First-principles data

Formula & Symmetry & Case & Theory & Remark & Result \\
\hline
sodium neodymium sulfide (NaNdS$_2$) & R$\bar{3}$m, #166 & (10$\bar{1}$4) facet, NaNdS$_2$-terminated, with NaNdS$_2$ beneath & DFT (r2SCAN) & 4f levels left out & occupied surface-state energy referenced to the valence band top 0.14 eV; isotropic surface stress f (tensile positive) 0.6 N/m \\
Sr3Ta2O8 & C2/c & (110) surface, ending in SrO2 over O & DFT (r2SCAN) & - & occupied surface-state energy referenced to the valence band top 0.15 eV; depth of empty surface states below the conduction band minimum 0.46 eV; isotropic surface stress f (tensile positive) 0.0 N/m \\
NaYPO$_4$F & C2/m, #12 & (110) facet, F-terminated, with O beneath & DFT (r2SCAN) & - & occupied surface-state energy referenced to the valence band top 0.18 eV; depth of empty surface states below the conduction band minimum 0.74 eV; isotropic surface stress f (tensile positive) 0.7 N/m \\
calcium pyrotantalate & C2/m, #12 & (110) facet, O-terminated, with O and Ca beneath & DFT (r2SCAN) & - & occupied surface-state energy referenced to the valence band top 0.57 eV; isotropic surface stress f (tensile positive) 1.1 N/m \\
HgRb₂SnTe₄(101) surface & I-42m, tetragonal & half a layer of RbSn termination above Te & r2SCAN+rVV10 & - & occupied surface-state energy referenced to the valence band top 0.27 eV; isotropic surface stress f (tensile positive) 0.3 N/m \\
double perovskite YbSr$_2$SbO$_6$ & - & (010) facet, O-terminated, with O and SrO beneath & DFT (r2SCAN) & - & occupied surface-state energy referenced to the valence band top 0.36 eV; isotropic surface stress f (tensile positive) 0.7 N/m \\
Ba2InAlSe5 & Cmc21 & (010) surface, ending in Se over Se and Al & r2SCAN+rVV10 & - & occupied surface-state energy referenced to the valence band top 0.76 eV; isotropic surface stress f (tensile positive) 0.0 N/m \\